Computed values

We ran DFT-r2SCAN on triclinic TaNb3O10 in P1 and found that its magnetic moment is 0.00 μB per atom.

When Sn3GeO8 in Immm is calculated with DFT-PBEsol, the transverse speed of sound in a polycrystal is 3.663 km/s and the elastic Debye temperature is 539.6 K.

When KYbMg2O4 in P4/mmm is calculated with DFT-r2SCAN, the density is 5.02 g/cm³, the energy above competing phases is 353 meV/atom and the cohesive energy is 4.73 eV/atom.

We ran DFT-PBE on a Ga-on-Sb substitution in tetragonal titanium diantimonide in I4/mcm (1 of 16 replaced) and found that its density of states within about 0.4 eV of the Fermi level is 0.454 states/eV per atom.

We ran r2SCAN+rVV10 on tetragonal Na2CaHg in P4mm and found that its share of sunlight that a flat surface absorbs is 18 %, its plasmonic quality −ε1/ε2 at 555 nm is 2.77, its reflectance at 555 nm is 80 %, its transmittance of daylight through a film 10 nm thick is 64 %, its contrast of the reflectance between polarisations at 555 nm is 6 points and its ratio of the second-greatest to the greatest of the three principal plasma energies is 0.91.

When rhombohedral Mg2PI in R-3m is calculated with DFT-PBEsol, the lowest optical phonon at the zone centre (negative if imaginary) is 23.73 cm⁻¹, the mean electronic relative permittivity is 7.556, the mean linear thermal expansion coefficient at 300 K is 21.42 10⁻⁶/K, the thermal expansion coefficient across the c axis at 300 K is 17.00 10⁻⁶/K, the thermal expansion coefficient along the c axis at 300 K is 30.26 10⁻⁶/K and the mean Grüneisen parameter at 300 K is 1.832.

We ran DFT-r2SCAN on orthorhombic MgPd2Sn2 in Pmmn and found that its volume is 19.7 Å³ per atom.

When a (110) surface slab of copper (roughly 8 Å in thickness, outermost Cu sites occupied by Au) is calculated with MS2, the work function is 5.02 eV.